* CsRb₂SrCl₅ in Immm, no. 71: r²SCAN+rVV10 electron effective mass 0.48 m_e
* Tm₆TeO₁₂ in R3̄, no. 148: HSE06 hybrid DFT (remark: 4f levels left out) theoretical least direct gap 4.89 eV, theoretical band gap with spin-orbit coupling 4.73 eV, theoretical least direct gap with spin-orbit coupling 4.87 eV
* YCr₆Ge₆ in Amm2, no. 38, neutral V_Cr, Cr-rich chemical potential, lattice site 4c, frac. coords. [0.25, 0, 0.48]: r2SCAN meta-GGA formation energy 0.59 eV
* ZrTiSnO₆ in P4₂nm, no. 102: r2SCAN meta-GGA electrons per atom (filled shells, Sn 5p) 0.8, band centre from the valence band top (filled shells, Sn 5p) -4.28 eV, electrons per atom (filled shells, O 2p) 5.0, band centre from the valence band top (filled shells, O 2p) -2.50 eV
* NaInSnS₄ in I4̄, no. 82, F_S, in the growth environment that most promotes this defect: r²SCAN+rVV10 with HSE06 band edges (remark: further charges may be stable) formation energy with Fermi level in mid gap 0.73 eV
* CuMnCl4 in P2/m: HSE06 hybrid DFT theoretical band gap 0.98 eV
* Li_i at the Si₀.₅Ge₀.₅/Si(110) heterointerface, at a coverage of 1.19 × 10¹⁴ atoms cm⁻²: HSE06 hybrid DFT (remark: the alloy is an ordered stand-in) energy relative to the main interface site (as an interstitial, in the interior of Si) 0.09 eV, energy relative to the main interface site (as an interstitial, in the interface) 0.00 eV, energy relative to the main interface site (as an interstitial, in the interior of Si0.5Ge0.5) -0.01 eV
* cubic germanium(110) grown on cubic gallium arsenide (110): r²SCAN+rVV10 work of separation 2.10 J/m², shortest distance across 2.43 Å, interface dipole 0.14 eV
* Ca₃Cu₄Ga₄ in I4̄3m, no. 217: r2SCAN meta-GGA quadrupole coupling size (Cu) 7.73 MHz, highest NQR line (Cu) 3.87 MHz, field gradient Vzz (Ga) -9.61 ×10²¹ V/m², field gradient's asymmetry (Ga) 0.00, quadrupole coupling size (Ga) 39.7 MHz, highest NQR line (Ga) 19.9 MHz
* W₂TiMoS₈ in Pmm2, no. 25, neutral V_S (next to 2 Ti and 1 W), 24-atom cell, μi = μi(pure element): PET-MAD-S 1.6 (machine-learned potential) (remark: doubtful: it includes the strain energy of another functional's geometry) formation energy 2.38 eV
* Ta₃PtN in P2₁/m, no. 11: r2SCAN meta-GGA states at the Fermi level per eV per atom of its element (Ta 5d) 0.70, states at the Fermi level per eV per atom of its element (Pt 5d) 0.25, states at the Fermi level per eV per atom of its element (N 2p) 0.093
* monolayer GaTe on NiAl(110): r²SCAN+rVV10 with HSE06 band edges (remark: this method failed a lab check: a barrier's change between two contacts, against spectra) electron barrier 0.473 eV, hole barrier 1.65 eV
* Ba₂SrMoO₆ in P2₁/c, no. 14: r2SCAN meta-GGA gap slope with pressure 3.9 meV/GPa, theoretical gap slope with log volume -0.43 eV, theoretical least direct gap slope with log volume -1.77 eV, hydrostatic bulk modulus 111 GPa
* Sc₃Ru₃Ge₂Si in P6̄2m, no. 189: WC (remark: doubtful: it includes the strain energy of another functional's geometry) formation energy -0.93 eV/atom
* CoNiZnO₄ in Imma, no. 74: DFT (PBEsol) magnetic moment 0.14 μB/atom
* La₅Ru₃Al₂ in I2₁3, no. 199: r2SCAN meta-GGA resistivity rise at 300 K 0.34 % per K, resistivity at 77 K 42 μΩ cm, resistivity of 8nm wire along best of three axes at 300 K 230 μΩ cm, current weighted mean free path at 300 K 1.7 nm, Drude lifetime at 300 K 5.6 fs, electronic thermal conductivity by Wiedemann Franz at 300 K 3.7 W/(m K)
* Al₅As₃S₃ in Pmm2, no. 25: r2SCAN meta-GGA lattice thermal conductivity in its best direction at 300 K by the Boltzmann equation in r2SCAN 34.15 W/(m K)
* K2NiCrSe4 in Fddd: r²SCAN+rVV10 plasma frequency 1.28 eV, rms Fermi velocity 2.06 ×10⁵ m/s, resistivity times mean free path 64.4 ×10⁻¹⁶ Ω m², lowest plasma frequency 0.40 eV, highest plasma frequency 1.73 eV, resistivity times mean free path along best axis 36.3 ×10⁻¹⁶ Ω m²
* NaHF2 in Pnnm: r2SCAN meta-GGA hole mass (along c) 5.2 m_e, hole mass (along a) 38 m_e, hole mass (along b) 49 m_e
* RbLiCd₃O₄ in Cm, no. 8: r²SCAN shifted to the HSE06 gap theoretical onset above band gap 0.02 eV, onset of direct absorption at 10 per μm 2.84 eV, direct absorption at 589 nm 0.51 per μm, efficiency of an ideal solar cell 0.5 μm thick by direct absorption 19.8 %
* wulfenite (lead(II) molybdate): PBE0 electronic permittivity 4.48
* NiPtGa in C2/m, no. 12: r2SCAN meta-GGA elastic constant (C46) 9.9 GPa
* Cu₂MnAlTe₄ in I4̄2m, no. 121: HSE06 hybrid DFT theoretical band gap 0.00 eV
* Sn₄CdS₃Se₂ in I4mm, no. 107, fixed Pb₄CdS₃Se₂ cell: DFT (PBEsol) lowest optical phonon at the zone centre (negative if imaginary) -90.18 cm⁻¹